{"formula": "cubic NiS₃", "sg": "Im3̄, No. 204", "xc": "r2SCAN+rVV10", "total spin moment per formula unit [μB]": 0.00}
{"formula": "hexagonal MnGa₂SnO₆", "sg": "P6̄m2, No. 187", "xc": "MS2", "remark": "another spin order may be lower", "total spin moment per formula unit [μB]": 4.01}
{"formula": "SmNi2Sn2", "sg": "P4/nmm", "xc": "r²SCAN", "remark": "4f moments left out", "total spin moment per formula unit [μB]": 0.00}
{"formula": "orthorhombic SrV₂O₅", "sg": "Pmmn, No. 59", "xc": "r2SCAN+U", "total spin moment per formula unit [μB]": 0.00}
{"formula": "monoclinic Fe₂Ti₃O₈", "sg": "C2/m, No. 12", "xc": "GGA-PBEsol", "remark": "another spin order may be lower", "total spin moment per formula unit [μB]": 8.00}
{"formula": "NaLi3Rh2Bi2", "sg": "P-4m2", "xc": "r²SCAN", "total spin moment per formula unit [μB]": 0.00}
{"formula": "monoclinic Cu₂Ti₃O₈", "sg": "C2/m, No. 12", "xc": "r2SCAN+U", "total spin moment per formula unit [μB]": 0.00}
{"formula": "triclinic BaV₄O₁₀·4H₂O", "sg": "P1̄, No. 2", "xc": "r2SCAN+U", "total spin moment per formula unit [μB]": 0.00}
{"formula": "Ce6OsBr10", "sg": "P-1", "xc": "r2SCAN+U", "total spin moment per formula unit [μB]": 0.00}
{"formula": "orthorhombic MgPt₄Ni₃Pd", "sg": "Fmm2, No. 42", "xc": "GGA-PBEsol", "remark": "another spin order may be lower", "total spin moment per formula unit [μB]": 1.77}
{"formula": "EuO", "sg": "Fm-3m", "xc": "LAK", "total spin moment per formula unit [μB]": 7.00}
{"formula": "Mg4MnTe4S", "sg": "I-4", "xc": "r2SCAN+rVV10", "total spin moment per formula unit [μB]": 0.00}
{"formula": "monoclinic SiBr₂Cl", "sg": "C2/m, No. 12", "xc": "r²SCAN", "total spin moment per formula unit [μB]": 0.00}
{"formula": "monoclinic ZrTi₅", "sg": "C2/c, No. 15", "xc": "r²SCAN", "total spin moment per formula unit [μB]": 0.42}
{"formula": "hexagonal YV₇O₁₉", "sg": "P6₃mc, No. 186", "xc": "r²SCAN", "total spin moment per formula unit [μB]": 0.00}
{"formula": "SrBaRhO4", "sg": "I4mm", "xc": "GGA-PBEsol", "remark": "doubtful", "total spin moment per formula unit [μB]": 0.48}
{"formula": "orthorhombic HfCrSn₂", "sg": "Cmmm, No. 65", "xc": "r²SCAN", "total spin moment per formula unit [μB]": 0.00}
{"formula": "orthorhombic Fe₄Co", "sg": "Fmmm, No. 69", "xc": "HSEsol", "total spin moment per formula unit [μB]": 13.18}
{"formula": "brownmillerite-type Sr₂Co₂O₅", "sg": "Ima2, No. 46", "xc": "optB88-vdW", "total spin moment per formula unit [μB]": 1.21}
{"formula": "triclinic NbSeS₂", "sg": "P1̄, No. 2", "xc": "r2SCAN+rVV10", "total spin moment per formula unit [μB]": 0.00}
{"formula": "CuBe2P2N5", "sg": "C2", "xc": "r²SCAN", "total spin moment per formula unit [μB]": 0.00}
{"formula": "rhombohedral Ca₂IrAl", "sg": "R3m, No. 160", "xc": "r²SCAN", "total spin moment per formula unit [μB]": 0.00}
{"formula": "RuRhP2", "sg": "P21/m", "xc": "r²SCAN", "total spin moment per formula unit [μB]": 0.00}
{"formula": "tetragonal W₃Fe₅", "sg": "P4/mmm, No. 123", "xc": "AM05+SOC", "remark": "another spin order may be lower", "total spin moment per formula unit [μB]": 9.45}